Calculated properties

1. AlTiW2O8 (P-1): r2SCAN+U ΔH_f -2.61 eV per atom
2. K2YBiS4 (P2/m, #10): DFT-HSE06 V/N 26.6 Å3/atom